With r2SCAN+rVV10, we obtain for InAuBa2Te5 [No. 36] a density of states at the Fermi energy of 0.19 per eV per atom.

With r2SCAN, we obtain for Sn6Au2PtNi [No. 14] a density of states at the Fermi energy of 0.36 per eV per atom.

With r2SCAN, we obtain for Sc6O5 [No. 12] a density of states at the Fermi energy of 0.47 per eV per atom.

With r2SCAN, we obtain for Ni2MgSc [No. 225] a density of states at the Fermi energy of 0.71 per eV per atom.